Computed values

## Rb$_{2}$TiF$_{6}$ (space group P6$_{3}$mc)
DFT (r2SCAN) results
remark: signs depend on the cell's orientation
electrons' part of the Pockels coefficient (r13): -0.05 pm/V
electrons' part of the Pockels coefficient (r33): 0.02 pm/V
electrons' part of the Pockels coefficient (r51): -0.05 pm/V

## ZnIn2Te4 (space group I-4)
r2SCAN and r2SCAN+rVV10 results
remark: signs depend on the cell's orientation
electrons' part of the Pockels coefficient (r63): 4.85 pm/V
electrons' part of the Pockels coefficient (r41): 4.95 pm/V
electrons' part of the Pockels coefficient (r51): 0.20 pm/V
electrons' part of the Pockels coefficient (r13): 0.20 pm/V

## ordered MgTe$_{0.8}$S$_{0.2}$ (space group P3m1)
r2SCAN and r2SCAN+rVV10 results
remark: signs depend on the cell's orientation
electrons' part of the Pockels coefficient (r33): 0.98 pm/V
electrons' part of the Pockels coefficient (r13): -0.66 pm/V
electrons' part of the Pockels coefficient (r51): -0.65 pm/V
electrons' part of the Pockels coefficient (r22): 0.05 pm/V

## kurgantaite SrCaB$_{5}$O$_{9}$Cl·H$_{2}$O
DFT (r2SCAN) results
remark: signs depend on the cell's orientation
electrons' part of the Pockels coefficient (r42): 0.21 pm/V
electrons' part of the Pockels coefficient (r12): 0.17 pm/V
electrons' part of the Pockels coefficient (r62): 0.25 pm/V
electrons' part of the Pockels coefficient (r51): 0.37 pm/V
electrons' part of the Pockels coefficient (r32): 0.07 pm/V
electrons' part of the Pockels coefficient (r13): 0.36 pm/V

## BaGa$_{2}$GeS$_{6}$ (space group P1)
DFT (r2SCAN) results
remark: signs depend on the cell's orientation
electrons' part of the Pockels coefficient (r11): 2.13 pm/V
electrons' part of the Pockels coefficient (r33): 1.01 pm/V
electrons' part of the Pockels coefficient (r22): 1.42 pm/V
electrons' part of the Pockels coefficient (r43): -1.60 pm/V
electrons' part of the Pockels coefficient (r21): -1.13 pm/V
electrons' part of the Pockels coefficient (r12): 1.21 pm/V

## BaAu$_{2}$GeSe$_{2}$S$_{2}$ (space group C2)
r2SCAN and r2SCAN+rVV10 results
remark: signs depend on the cell's orientation
electrons' part of the Pockels coefficient (r61): -1.97 pm/V
electrons' part of the Pockels coefficient (r43): 1.13 pm/V
electrons' part of the Pockels coefficient (r12): -1.86 pm/V
electrons' part of the Pockels coefficient (r63): 0.99 pm/V
electrons' part of the Pockels coefficient (r32): 1.13 pm/V
electrons' part of the Pockels coefficient (r52): 0.71 pm/V

## BiZn$_{2}$ScO$_{6}$ (space group R3)
DFT (r2SCAN) results
remark: signs depend on the cell's orientation
electrons' part of the Pockels coefficient (r13): 1.33 pm/V
electrons' part of the Pockels coefficient (r51): 1.38 pm/V
electrons' part of the Pockels coefficient (r22): 0.54 pm/V
electrons' part of the Pockels coefficient (r41): 0.00 pm/V
electrons' part of the Pockels coefficient (r11): -0.32 pm/V
electrons' part of the Pockels coefficient (r33): -0.35 pm/V

## ordered Ba$_{0.5}$Sr$_{0.5}$Se$_{0.5}$S$_{0.5}$ (space group R3m)
r2SCAN and r2SCAN+rVV10 results
remark: signs depend on the cell's orientation
electrons' part of the Pockels coefficient (r51): 0.04 pm/V
electrons' part of the Pockels coefficient (r13): 0.04 pm/V
electrons' part of the Pockels coefficient (r22): -0.08 pm/V
electrons' part of the Pockels coefficient (r33): -0.19 pm/V

## ordered GaAs$_{0.875}$P$_{0.125}$ (space group F$\bar{4}$3m)
DFT (r2SCAN) results
remark: signs depend on the cell's orientation
electrons' part of the Pockels coefficient (r41): 3.05 pm/V

## Zn$_{3}$GaRhO$_{6}$ (space group R3m)
DFT (r2SCAN) results
remark: signs depend on the cell's orientation
electrons' part of the Pockels coefficient (r51): -0.45 pm/V
electrons' part of the Pockels coefficient (r13): -0.37 pm/V
electrons' part of the Pockels coefficient (r33): 0.00 pm/V
electrons' part of the Pockels coefficient (r22): -0.08 pm/V

## wurtz-stannite AgCd$_{2}$GaSe$_{4}$
r2SCAN and r2SCAN+rVV10 results
remark: signs depend on the cell's orientation
electrons' part of the Pockels coefficient (r33): 2.88 pm/V
electrons' part of the Pockels coefficient (r23): -1.31 pm/V
electrons' part of the Pockels coefficient (r13): -1.31 pm/V
electrons' part of the Pockels coefficient (r51): -1.29 pm/V
electrons' part of the Pockels coefficient (r42): -1.29 pm/V

## KB5O6(OH)4·2H2O (space group Aea2)
r2SCAN and r2SCAN+rVV10 results
remark: signs depend on the cell's orientation
electrons' part of the Pockels coefficient (r42): 0.00 pm/V
electrons' part of the Pockels coefficient (r23): 0.00 pm/V
electrons' part of the Pockels coefficient (r33): 0.13 pm/V
electrons' part of the Pockels coefficient (r51): -0.05 pm/V
electrons' part of the Pockels coefficient (r13): -0.04 pm/V

## BiMgO$_{3}$ (space group R3)
DFT (r2SCAN) results
remark: signs depend on the cell's orientation
electrons' part of the Pockels coefficient (r33): -1.85 pm/V
electrons' part of the Pockels coefficient (r51): 1.13 pm/V
electrons' part of the Pockels coefficient (r41): 0.00 pm/V
electrons' part of the Pockels coefficient (r11): -1.48 pm/V
electrons' part of the Pockels coefficient (r13): 1.01 pm/V
electrons' part of the Pockels coefficient (r22): -0.18 pm/V

## NaZn(CO$_{3}$)(OH) (space group Pc)
DFT (r2SCAN) results
remark: signs depend on the cell's orientation
electrons' part of the Pockels coefficient (r23): 1.05 pm/V
electrons' part of the Pockels coefficient (r42): 1.02 pm/V
electrons' part of the Pockels coefficient (r33): -0.74 pm/V
electrons' part of the Pockels coefficient (r62): 0.06 pm/V
electrons' part of the Pockels coefficient (r21): 0.04 pm/V
electrons' part of the Pockels coefficient (r13): 0.01 pm/V

## ordered W$_{0.5}$Mo$_{0.5}$Se$_{0.5}$S$_{1.5}$ (space group P$\bar{6}$m2)
r2SCAN and r2SCAN+rVV10 results
remark: signs depend on the cell's orientation
electrons' part of the Pockels coefficient (r22): 0.27 pm/V

## Sr$_{2}$InGaO$_{5}$ (space group Cmc2$_{1}$)
DFT (r2SCAN) results
remark: signs depend on the cell's orientation
electrons' part of the Pockels coefficient (r23): 0.20 pm/V
electrons' part of the Pockels coefficient (r33): -0.09 pm/V
electrons' part of the Pockels coefficient (r42): 0.21 pm/V
electrons' part of the Pockels coefficient (r51): 0.13 pm/V
electrons' part of the Pockels coefficient (r13): 0.12 pm/V

## CuAlGeS$_{4}$ (space group I$\bar{4}$)
DFT (r2SCAN) results
remark: signs depend on the cell's orientation
electrons' part of the Pockels coefficient (r41): 2.00 pm/V
electrons' part of the Pockels coefficient (r63): 2.13 pm/V
electrons' part of the Pockels coefficient (r51): -1.80 pm/V
electrons' part of the Pockels coefficient (r13): -1.92 pm/V

## cubic BAs (space group F$\bar{4}$3m)
DFT (r2SCAN) results
remark: signs depend on the cell's orientation
electrons' part of the Pockels coefficient (r41): 0.59 pm/V

## La$_{2}$Si$_{2}$O$_{7}$ (space group P1)
DFT (r2SCAN) results
remark: signs depend on the cell's orientation
electrons' part of the Pockels coefficient (r11): 0.18 pm/V
electrons' part of the Pockels coefficient (r21): -0.23 pm/V
electrons' part of the Pockels coefficient (r22): -0.26 pm/V
electrons' part of the Pockels coefficient (r33): 0.12 pm/V
electrons' part of the Pockels coefficient (r51): -0.15 pm/V
electrons' part of the Pockels coefficient (r62): -0.23 pm/V

## ZnInGaTe$_{4}$ (space group I$\bar{4}$)
r2SCAN and r2SCAN+rVV10 results
remark: signs depend on the cell's orientation
electrons' part of the Pockels coefficient (r63): -4.86 pm/V
electrons' part of the Pockels coefficient (r41): -5.00 pm/V
electrons' part of the Pockels coefficient (r51): 0.70 pm/V
electrons' part of the Pockels coefficient (r13): 0.68 pm/V

## YAl$_{7}$N$_{8}$ (space group Cm)
DFT (r2SCAN) results
remark: signs depend on the cell's orientation
electrons' part of the Pockels coefficient (r23): -0.74 pm/V
electrons' part of the Pockels coefficient (r42): -0.74 pm/V
electrons' part of the Pockels coefficient (r33): 0.55 pm/V
electrons' part of the Pockels coefficient (r21): 0.40 pm/V
electrons' part of the Pockels coefficient (r13): 0.09 pm/V

## ordered WSe$_{0.5}$S$_{1.5}$ (space group P$\bar{6}$m2)
r2SCAN and r2SCAN+rVV10 results
remark: signs depend on the cell's orientation
electrons' part of the Pockels coefficient (r22): -0.09 pm/V

## ordered CuIn$_{0.5}$Ga$_{0.5}$S$_{2}$ (space group I$\bar{4}$)
DFT (r2SCAN) results
remark: signs depend on the cell's orientation
electrons' part of the Pockels coefficient (r41): 0.58 pm/V
electrons' part of the Pockels coefficient (r63): 0.57 pm/V
electrons' part of the Pockels coefficient (r51): 1.41 pm/V
electrons' part of the Pockels coefficient (r13): 1.39 pm/V

## TeSe$_{2}$ (space group C2)
r2SCAN and r2SCAN+rVV10 results
remark: signs depend on the cell's orientation
electrons' part of the Pockels coefficient (r22): -8.86 pm/V
electrons' part of the Pockels coefficient (r61): 6.79 pm/V
electrons' part of the Pockels coefficient (r12): 6.22 pm/V
electrons' part of the Pockels coefficient (r63): 1.79 pm/V
electrons' part of the Pockels coefficient (r32): -0.50 pm/V
electrons' part of the Pockels coefficient (r43): -0.70 pm/V